First-principles data

According to rVV10, a bismuth atom occupying a selenium lattice site (site 4 of 5) in Hf₃V₂Se₁₀ in P1̄, No. 2 (1 of 20 replaced) (remark: doubtful: a label or description may not fit the structure that was computed) has an average nearest-neighbor distance at the 3-coordinate dopant site of 3.091 Å.